1. Nb4SiB (P4/mcc): r²SCAN (remark: metallic, and in good metals electrons carry most of the heat) bulk over shear modulus 1.58, longitudinal sound speed 7.21 km/s, transverse sound speed 4.22 km/s, mean sound speed 4.68 km/s, Debye temperature 565 K, minimum lattice thermal conductivity 1.4 W/(m K)
2. AlLa6Se5 (C2/m): r2SCAN+rVV10 (remark: metallic, and in good metals electrons carry most of the heat) bulk over shear modulus 1.89, longitudinal sound speed 4.38 km/s, transverse sound speed 2.44 km/s, mean sound speed 2.72 km/s, Debye temperature 263 K, minimum lattice thermal conductivity 0.55 W/(m K)
3. Ga5Zn3 (R-3m): r²SCAN (remark: metallic, and in good metals electrons carry most of the heat) bulk over shear modulus 2.68, longitudinal sound speed 3.87 km/s, transverse sound speed 1.93 km/s, mean sound speed 2.17 km/s, Debye temperature 253 K, minimum lattice thermal conductivity 0.66 W/(m K)
4. W2NaCs3O8 (P-3m1): r²SCAN bulk over shear modulus 2.24, longitudinal sound speed 2.85 km/s, transverse sound speed 1.51 km/s, mean sound speed 1.68 km/s, Debye temperature 183 K, minimum lattice thermal conductivity 0.43 W/(m K)
5. FePt4Ag (P4/mmm): r²SCAN (remark: metallic, and in good metals electrons carry most of the heat) bulk over shear modulus 3.16, longitudinal sound speed 4.19 km/s, transverse sound speed 1.98 km/s, mean sound speed 2.23 km/s, Debye temperature 268 K, minimum lattice thermal conductivity 0.74 W/(m K)
6. Ni3CoLa2Sb4 (P-4m2): r²SCAN (remark: metallic, and in good metals electrons carry most of the heat) bulk over shear modulus 2.12, longitudinal sound speed 4.48 km/s, transverse sound speed 2.41 km/s, mean sound speed 2.69 km/s, Debye temperature 294 K, minimum lattice thermal conductivity 0.69 W/(m K)
7. Ga2PtLa (Cmcm): r²SCAN (remark: metallic, and in good metals electrons carry most of the heat) bulk over shear modulus 2.88, longitudinal sound speed 3.99 km/s, transverse sound speed 1.94 km/s, mean sound speed 2.18 km/s, Debye temperature 235 K, minimum lattice thermal conductivity 0.57 W/(m K)
8. C12H14CoN4O6 (P-1): r2SCAN+rVV10 bulk over shear modulus 2.05, longitudinal sound speed 4.08 km/s, transverse sound speed 2.22 km/s, mean sound speed 2.47 km/s, Debye temperature 352 K, minimum lattice thermal conductivity 1.1 W/(m K)
9. Mn3BiO8 (P4_332): r2SCAN+U bulk over shear modulus 1.63, longitudinal sound speed 5.68 km/s, transverse sound speed 3.30 km/s, mean sound speed 3.66 km/s, Debye temperature 468 K, minimum lattice thermal conductivity 1.3 W/(m K)
10. ScY3Ca3S8 (R-3m): r²SCAN (remark: metallic, and in good metals electrons carry most of the heat) bulk over shear modulus 1.51, longitudinal sound speed 6.26 km/s, transverse sound speed 3.71 km/s, mean sound speed 4.11 km/s, Debye temperature 431 K, minimum lattice thermal conductivity 0.94 W/(m K)
11. Al6Fe5 (Immm): r²SCAN (remark: metallic, and in good metals electrons carry most of the heat) bulk over shear modulus 1.63, longitudinal sound speed 6.84 km/s, transverse sound speed 3.98 km/s, mean sound speed 4.41 km/s, Debye temperature 555 K, minimum lattice thermal conductivity 1.5 W/(m K)
12. AlIrCoTi (F-43m): r²SCAN (remark: metallic, and in good metals electrons carry most of the heat) bulk over shear modulus 1.94, longitudinal sound speed 5.93 km/s, transverse sound speed 3.27 km/s, mean sound speed 3.65 km/s, Debye temperature 457 K, minimum lattice thermal conductivity 1.2 W/(m K)
13. SnHoGe (Cmcm): r²SCAN (remark: metallic, and in good metals electrons carry most of the heat) bulk over shear modulus 1.59, longitudinal sound speed 3.99 km/s, transverse sound speed 2.33 km/s, mean sound speed 2.59 km/s, Debye temperature 269 K, minimum lattice thermal conductivity 0.59 W/(m K)
14. Sc4NiCu2Al (R-3m): r²SCAN (remark: metallic, and in good metals electrons carry most of the heat) bulk over shear modulus 2.32, longitudinal sound speed 5.64 km/s, transverse sound speed 2.95 km/s, mean sound speed 3.30 km/s, Debye temperature 381 K, minimum lattice thermal conductivity 0.96 W/(m K)
15. Cu3PdY4 (Pmm2): r²SCAN (remark: metallic, and in good metals electrons carry most of the heat) bulk over shear modulus 3.50, longitudinal sound speed 4.08 km/s, transverse sound speed 1.85 km/s, mean sound speed 2.09 km/s, Debye temperature 223 K, minimum lattice thermal conductivity 0.56 W/(m K)
16. alpha-KNO3 (Pnma): r²SCAN bulk over shear modulus 2.16, longitudinal sound speed 3.84 km/s, transverse sound speed 2.05 km/s, mean sound speed 2.29 km/s, Debye temperature 274 K, minimum lattice thermal conductivity 0.71 W/(m K)
17. La2C2O (C2/c): r²SCAN (remark: metallic, and in good metals electrons carry most of the heat) bulk over shear modulus 2.70, longitudinal sound speed 4.48 km/s, transverse sound speed 2.23 km/s, mean sound speed 2.50 km/s, Debye temperature 279 K, minimum lattice thermal conductivity 0.70 W/(m K)
18. Pt3Y2 (C2/m): r²SCAN (remark: metallic, and in good metals electrons carry most of the heat) bulk over shear modulus 3.05, longitudinal sound speed 3.91 km/s, transverse sound speed 1.87 km/s, mean sound speed 2.10 km/s, Debye temperature 229 K, minimum lattice thermal conductivity 0.57 W/(m K)
19. Cu4La3Si4 (Immm): r²SCAN (remark: metallic, and in good metals electrons carry most of the heat) bulk over shear modulus 1.64, longitudinal sound speed 5.38 km/s, transverse sound speed 3.12 km/s, mean sound speed 3.46 km/s, Debye temperature 383 K, minimum lattice thermal conductivity 0.89 W/(m K)
20. Ca2AgZn7 (P-4m2): r²SCAN (remark: metallic, and in good metals electrons carry most of the heat) bulk over shear modulus 3.72, longitudinal sound speed 3.83 km/s, transverse sound speed 1.70 km/s, mean sound speed 1.92 km/s, Debye temperature 215 K, minimum lattice thermal conductivity 0.57 W/(m K)
21. Rh2SrGeSi (I4mm): r²SCAN (remark: metallic, and in good metals electrons carry most of the heat) bulk over shear modulus 1.38, longitudinal sound speed 5.02 km/s, transverse sound speed 3.05 km/s, mean sound speed 3.37 km/s, Debye temperature 379 K, minimum lattice thermal conductivity 0.88 W/(m K)
22. TaRhGaO6 (P4_2nm): r²SCAN bulk over shear modulus 2.71, longitudinal sound speed 6.78 km/s, transverse sound speed 3.37 km/s, mean sound speed 3.78 km/s, Debye temperature 510 K, minimum lattice thermal conductivity 1.5 W/(m K)
23. RbIn5S8 (C2/m): r²SCAN bulk over shear modulus 2.68, longitudinal sound speed 3.83 km/s, transverse sound speed 1.91 km/s, mean sound speed 2.15 km/s, Debye temperature 221 K, minimum lattice thermal conductivity 0.51 W/(m K)
24. Sn7Cu2Sr6 (C2/m): r²SCAN (remark: metallic, and in good metals electrons carry most of the heat) bulk over shear modulus 1.55, longitudinal sound speed 3.76 km/s, transverse sound speed 2.22 km/s, mean sound speed 2.46 km/s, Debye temperature 235 K, minimum lattice thermal conductivity 0.47 W/(m K)
25. CoI2O6 (P2_1): r²SCAN bulk over shear modulus 1.75, longitudinal sound speed 3.59 km/s, transverse sound speed 2.05 km/s, mean sound speed 2.28 km/s, Debye temperature 276 K, minimum lattice thermal conductivity 0.71 W/(m K)
26. C16H10 (P2_1/c): r2SCAN+rVV10 bulk over shear modulus 1.93, longitudinal sound speed 3.68 km/s, transverse sound speed 2.04 km/s, mean sound speed 2.27 km/s, Debye temperature 311 K, minimum lattice thermal conductivity 0.92 W/(m K)
27. Zn9Cu2La3 (Immm): r²SCAN (remark: metallic, and in good metals electrons carry most of the heat) bulk over shear modulus 2.53, longitudinal sound speed 3.98 km/s, transverse sound speed 2.03 km/s, mean sound speed 2.27 km/s, Debye temperature 254 K, minimum lattice thermal conductivity 0.63 W/(m K)
28. Ga2AgLa3 (P4/mmm): r²SCAN (remark: metallic, and in good metals electrons carry most of the heat) bulk over shear modulus 2.38, longitudinal sound speed 3.54 km/s, transverse sound speed 1.84 km/s, mean sound speed 2.06 km/s, Debye temperature 204 K, minimum lattice thermal conductivity 0.44 W/(m K)
29. Rh2TmSi2 (I4/mmm): r²SCAN (remark: metallic, and in good metals electrons carry most of the heat) bulk over shear modulus 1.80, longitudinal sound speed 5.77 km/s, transverse sound speed 3.26 km/s, mean sound speed 3.62 km/s, Debye temperature 429 K, minimum lattice thermal conductivity 1.1 W/(m K)
30. Ni8Sc3Y (P3m1): r²SCAN (remark: metallic, and in good metals electrons carry most of the heat) bulk over shear modulus 2.61, longitudinal sound speed 5.64 km/s, transverse sound speed 2.84 km/s, mean sound speed 3.19 km/s, Debye temperature 395 K, minimum lattice thermal conductivity 1.1 W/(m K)
31. Ca2IrCu3Ge4 (P-4m2): r²SCAN (remark: metallic, and in good metals electrons carry most of the heat) bulk over shear modulus 3.00, longitudinal sound speed 4.44 km/s, transverse sound speed 2.13 km/s, mean sound speed 2.40 km/s, Debye temperature 276 K, minimum lattice thermal conductivity 0.72 W/(m K)
32. Fe2Mn13 (P-1): r²SCAN (remark: metallic, and in good metals electrons carry most of the heat) bulk over shear modulus 1.40, longitudinal sound speed 5.05 km/s, transverse sound speed 3.05 km/s, mean sound speed 3.38 km/s, Debye temperature 416 K, minimum lattice thermal conductivity 1.1 W/(m K)